| formula | space group | theory | result | expt. |
|---|---|---|---|---|
| monoclinic K2BaZn2S4 | C2/m | r²SCAN+rVV10 shifted to the HSE06 gap | 589 nm index of refraction with vibration direction nearly normal to (001) 2.06; index of refraction along b at a wavelength of 589 nm 2.11; refractive index at 589 nm for light polarized at 7° to a 2.13 | - |
| monoclinic MgP2O6 (magnesium metaphosphate) | C2/c | r²SCAN shifted to the HSE06 gap | n(589 nm) at 6° from c 1.59; refractive index at 589 nm for light polarized almost perpendicular to the bc plane 1.61; index of refraction along b at a wavelength of 589 nm 1.61 | MgP2O6 (amorphous): refractive index 1.4974 (at 546.06 nm, melt-quenched glass) |
| orthorhombic LiLa4NiO8 | Cmmm | r²SCAN+U shifted to the HSE06 gap | refractive index at 589 nm for light polarized along a 2.18; index of refraction along b at a wavelength of 589 nm 2.19; refractive index at 589 nm for light polarized along c 2.18 | - |
| orthorhombic CsVO3 (caesium metavanadate) | Pbcm | r²SCAN shifted to the HSE06 gap | refractive index at 589 nm for light polarized along a 1.92; index of refraction along b at a wavelength of 589 nm 1.91; refractive index at 589 nm for light polarized along c 1.79 | - |
| monoclinic K3Sm2HoTe6 | C2/m | r²SCAN+rVV10 shifted to the HSE06 gap | refractive index along c* at a wavelength of 589 nm 2.59; index of refraction along b at a wavelength of 589 nm 2.92; refractive index at 589 nm for light polarized along a 2.92 | - |
| triclinic CsWH2Cl8 | P-1 | r²SCAN+U+rVV10 shifted to the HSE06 gap | refractive index at 589 nm for light polarized at 47° to a 2.10; refractive index at 589 nm for light polarized at 51° to a 2.17; refractive index for 589 nm light polarised at an angle of 43° to the b-axis 2.25 | - |
| orthorhombic DyGaO3 (dysprosium orthogallate) | Pnma | r²SCAN shifted to the HSE06 gap | refractive index at 589 nm for light polarized along a 2.01; index of refraction along b at a wavelength of 589 nm 1.98; refractive index at 589 nm for light polarized along c 2.02 | - |
| C3H4N2O2 | C2/c | r²SCAN+rVV10 shifted to the HSE06 gap | n(589 nm) at 34° from c 1.49; refractive index at 589 nm for light polarized at 46° to a 1.77; index of refraction along b at a wavelength of 589 nm 1.82 | - |
| trigonal CsRbZrF6 | P-31c | r²SCAN shifted to the HSE06 gap | ordinary refractive index at 589 nm 1.42; refractive index at 589 nm for light polarized along c 1.41 | - |
| monoclinic AgNb(PO4)2 | C2/m | r²SCAN shifted to the HSE06 gap | index of refraction along b at a wavelength of 589 nm 1.83; refractive index at 589 nm for light polarized at 42° to a 1.85; n(589 nm) at 33° from c 1.88 | - |
| trigonal Rb2SnAs2S6 | P-3 | r²SCAN+rVV10 shifted to the HSE06 gap | ordinary refractive index at 589 nm 2.75; refractive index at 589 nm for light polarized along c 2.27 | - |
| K8As2Se | Immm | r²SCAN+rVV10 shifted to the HSE06 gap | refractive index at 589 nm for light polarized along a 2.54; index of refraction along b at a wavelength of 589 nm 2.48; refractive index at 589 nm for light polarized along c 2.81 | - |
| rhombohedral Sr2NAt | R-3m | r²SCAN+rVV10 shifted to the HSE06 gap | ordinary refractive index at 589 nm 2.50; refractive index at 589 nm for light polarized along c 2.56 | - |
| triclinic C10H11N3O2 | P-1 | r²SCAN+rVV10 shifted to the HSE06 gap | refractive index at 589 nm for light polarized at 39° to a 1.53; refractive index for 589 nm light polarised at an angle of 27° to the b-axis 2.19; n(589 nm) at 17° from c 3.54 | - |
| orthorhombic TbYCr2O8 | F222 | r²SCAN+U shifted to the HSE06 gap | refractive index at 589 nm for light polarized along a 2.60; index of refraction along b at a wavelength of 589 nm 2.46; refractive index at 589 nm for light polarized along c 2.46 | - |
| tetragonal SrSm2Al2O7 | I4/mmm | r²SCAN shifted to the HSE06 gap | ordinary refractive index at 589 nm 1.95; refractive index at 589 nm for light polarized along c 1.98 | - |